Computed values

r2SCAN+rVV10 gives a-GeSbSeS (atomic ratio Ge:Sb:Se:S = 11:31:25:33) (remark: a learned potential made the glass; its conductivities tend to be high) a Cahill-Pohl minimum thermal conductivity at room temperature of 0.29 W/(m·K), a Cahill–Pohl κ_min(T → ∞) of 0.29 W/(m·K), a P-wave velocity VP of 2.39 km/s and a S-wave velocity of 1.28 km/s. r2SCAN+rVV10 gives amorphous Si68Nb27La5 oxide (remark: a learned potential made the glass; the cells have voids) a Cahill-Pohl minimum thermal conductivity at room temperature of 0.80 W/(m·K), a Cahill–Pohl κ_min(T → ∞) of 0.87 W/(m·K), a P-wave velocity VP of 4.46 km/s and a S-wave velocity of 2.65 km/s. r2SCAN+rVV10 gives a-GeSe (atomic ratio Ge:Se = 13:87) (remark: a learned potential made the glass; its conductivities tend to be high) a Cahill-Pohl minimum thermal conductivity at room temperature of 0.23 W/(m·K), a Cahill–Pohl κ_min(T → ∞) of 0.23 W/(m·K), a P-wave velocity VP of 1.97 km/s and a S-wave velocity of 1.05 km/s. r2SCAN+rVV10 predicts that a-Hf₁₂Al₉.₁La₈.₃Ti₆.₉O₆₃.₈ (remark: a learned potential made the glass) has a Cahill-Pohl minimum thermal conductivity at room temperature of 0.93 W/(m·K), a Cahill–Pohl κ_min(T → ∞) of 1.0 W/(m·K), a P-wave velocity VP of 5.05 km/s and a S-wave velocity of 2.61 km/s. r2SCAN+rVV10 gives a-La₂₁.₄Hf₁₅.₅O₆₃.₁ (remark: a learned potential made the glass) a Cahill-Pohl minimum thermal conductivity at room temperature of 0.74 W/(m·K), a Cahill–Pohl κ_min(T → ∞) of 0.80 W/(m·K), a P-wave velocity VP of 4.40 km/s and a S-wave velocity of 2.21 km/s. r2SCAN+rVV10 predicts that a-Ta₁₉Si₇.₂Ti₃.₉O₆₉.₈ (remark: a learned potential made the glass) has a Cahill-Pohl minimum thermal conductivity at room temperature of 0.80 W/(m·K), a Cahill–Pohl κ_min(T → ∞) of 0.86 W/(m·K), a P-wave velocity VP of 4.22 km/s and a S-wave velocity of 2.37 km/s. r2SCAN+rVV10 gives a-Ge₂₄.₂La₁.₇Te₇.₇O₆₆.₄ (remark: a learned potential made the glass) a Cahill-Pohl minimum thermal conductivity at room temperature of 0.73 W/(m·K), a Cahill–Pohl κ_min(T → ∞) of 0.77 W/(m·K), a P-wave velocity VP of 3.91 km/s and a S-wave velocity of 2.23 km/s. r2SCAN+rVV10 gives a-Ga₃₂.₁Zr₆.₆O₆₁.₃ (remark: a learned potential made the glass) a Cahill-Pohl minimum thermal conductivity at room temperature of 1.1 W/(m·K), a Cahill–Pohl κ_min(T → ∞) of 1.2 W/(m·K), a P-wave velocity VP of 5.62 km/s and a S-wave velocity of 2.92 km/s. r2SCAN+rVV10 predicts that a-Hf₂₈.₂Sc₁₂.₁O₂₉.₈N₂₉.₈ (remark: a learned potential made the glass) has a Cahill-Pohl minimum thermal conductivity at room temperature of 0.93 W/(m·K), a Cahill–Pohl κ_min(T → ∞) of 1.0 W/(m·K), a P-wave velocity VP of 5.01 km/s and a S-wave velocity of 2.63 km/s. r2SCAN+rVV10 gives a-Hf₂₇.₂Al₁₁.₁O₄₃.₂N₁₈.₅ (remark: a learned potential made the glass) a Cahill-Pohl minimum thermal conductivity at room temperature of 1.0 W/(m·K), a Cahill–Pohl κ_min(T → ∞) of 1.2 W/(m·K), a P-wave velocity VP of 5.24 km/s and a S-wave velocity of 2.83 km/s. r2SCAN+rVV10 predicts that a-AsTeSe (atomic ratio As:Te:Se = 5:28:67) (remark: a learned potential made the glass; its conductivities tend to be high) has a Cahill-Pohl minimum thermal conductivity at room temperature of 0.23 W/(m·K), a Cahill–Pohl κ_min(T → ∞) of 0.23 W/(m·K), a P-wave velocity VP of 2.06 km/s and a S-wave velocity of 1.08 km/s. r2SCAN+rVV10 gives a-C:H (75 at.% C and 25 at.% H, 1.807 g/cc) (remark: a learned potential made the glass) a Cahill-Pohl minimum thermal conductivity at room temperature of 1.7 W/(m·K), a Cahill–Pohl κ_min(T → ∞) of 2.7 W/(m·K), a P-wave velocity VP of 9.27 km/s and a S-wave velocity of 5.39 km/s. r2SCAN+rVV10 gives a-Te–O–W (25 at.% Te, 68.8 at.% O and 6.2 at.% W) (remark: a learned potential made the glass) a Cahill-Pohl minimum thermal conductivity at room temperature of 0.59 W/(m·K), a Cahill–Pohl κ_min(T → ∞) of 0.61 W/(m·K), a P-wave velocity VP of 3.18 km/s and a S-wave velocity of 1.79 km/s. r2SCAN+rVV10 gives a-Si₂₆.₅Ba₅.₄B₃.₉O₆₄.₂ (remark: a learned potential made the glass) a Cahill-Pohl minimum thermal conductivity at room temperature of 0.88 W/(m·K), a Cahill–Pohl κ_min(T → ∞) of 0.97 W/(m·K), a P-wave velocity VP of 4.94 km/s and a S-wave velocity of 2.84 km/s. r2SCAN+rVV10 gives amorphous Ga17Ge14Se57Te12 (remark: a learned potential made the glass; its conductivities tend to be high) a Cahill-Pohl minimum thermal conductivity at room temperature of 0.29 W/(m·K), a Cahill–Pohl κ_min(T → ∞) of 0.30 W/(m·K), a P-wave velocity VP of 2.41 km/s and a S-wave velocity of 1.34 km/s. r2SCAN+rVV10 gives a-Ti₁₈.₅Ta₈.₃Bi₆.₃O₆₇ (remark: a learned potential made the glass) a Cahill-Pohl minimum thermal conductivity at room temperature of 0.84 W/(m·K), a Cahill–Pohl κ_min(T → ∞) of 0.92 W/(m·K), a P-wave velocity VP of 4.37 km/s and a S-wave velocity of 2.37 km/s. r2SCAN+rVV10 gives a-Sn₂₀.₁Zn₉.₄W₅.₂O₆₅.₃ (remark: a learned potential made the glass) a Cahill-Pohl minimum thermal conductivity at room temperature of 0.89 W/(m·K), a Cahill–Pohl κ_min(T → ∞) of 0.98 W/(m·K), a P-wave velocity VP of 4.69 km/s and a S-wave velocity of 2.47 km/s. r2SCAN+rVV10 predicts that a-SbTeSe (atomic ratio Sb:Te:Se = 23:67:10) (remark: a learned potential made the glass; its conductivities tend to be high) has a Cahill-Pohl minimum thermal conductivity at room temperature of 0.24 W/(m·K), a Cahill–Pohl κ_min(T → ∞) of 0.24 W/(m·K), a P-wave velocity VP of 2.23 km/s and a S-wave velocity of 1.19 km/s. r2SCAN+rVV10 gives a-InAsSe (atomic ratio In:As:Se = 18:20:62) (remark: a learned potential made the glass; its conductivities tend to be high) a Cahill-Pohl minimum thermal conductivity at room temperature of 0.30 W/(m·K), a Cahill–Pohl κ_min(T → ∞) of 0.30 W/(m·K), a P-wave velocity VP of 2.44 km/s and a S-wave velocity of 1.32 km/s. r2SCAN+rVV10 gives amorphous Si84H8N8 at 2.337 g/cm³ (remark: a learned potential made the glass) a Cahill-Pohl minimum thermal conductivity at room temperature of 1.1 W/(m·K), a Cahill–Pohl κ_min(T → ∞) of 1.4 W/(m·K), a P-wave velocity VP of 7.74 km/s and a S-wave velocity of 4.49 km/s. r2SCAN+rVV10 gives a-Hf₂₅.₁La₁₅.₄O₃₁.₅N₂₇.₉ (remark: a learned potential made the glass) a Cahill-Pohl minimum thermal conductivity at room temperature of 0.73 W/(m·K), a Cahill–Pohl κ_min(T → ∞) of 0.79 W/(m·K), a P-wave velocity VP of 4.32 km/s and a S-wave velocity of 2.19 km/s. r2SCAN+rVV10 gives amorphous Al49Si32P19 oxide (remark: a learned potential made the glass) a Cahill-Pohl minimum thermal conductivity at room temperature of 1.1 W/(m·K), a Cahill–Pohl κ_min(T → ∞) of 1.4 W/(m·K), a P-wave velocity VP of 6.33 km/s and a S-wave velocity of 3.66 km/s. r2SCAN+rVV10 gives a-SiB₀.₇₀₇N₀.₇₃₂ (2.800 g/cc) (remark: a learned potential made the glass) a Cahill-Pohl minimum thermal conductivity at room temperature of 1.5 W/(m·K), a Cahill–Pohl κ_min(T → ∞) of 2.3 W/(m·K), a P-wave velocity VP of 9.60 km/s and a S-wave velocity of 5.41 km/s. r2SCAN+rVV10 gives a-Si₁₈.₇Al₉.₉Ba₉.₅O₆₁.₈ (remark: a learned potential made the glass) a Cahill-Pohl minimum thermal conductivity at room temperature of 0.86 W/(m·K), a Cahill–Pohl κ_min(T → ∞) of 0.95 W/(m·K), a P-wave velocity VP of 4.84 km/s and a S-wave velocity of 2.74 km/s. r2SCAN+rVV10 predicts that amorphous Si53B34H13 at 2.191 g/cm³ (remark: a learned potential made the glass) has a Cahill-Pohl minimum thermal conductivity at room temperature of 1.3 W/(m·K), a Cahill–Pohl κ_min(T → ∞) of 1.7 W/(m·K), a P-wave velocity VP of 8.18 km/s and a S-wave velocity of 4.79 km/s. r2SCAN+rVV10 gives a-Zr₁₈.₅Bi₁₇.₈O₆₃.₇ (remark: a learned potential made the glass) a Cahill-Pohl minimum thermal conductivity at room temperature of 0.67 W/(m·K), a Cahill–Pohl κ_min(T → ∞) of 0.71 W/(m·K), a P-wave velocity VP of 3.77 km/s and a S-wave velocity of 2.09 km/s.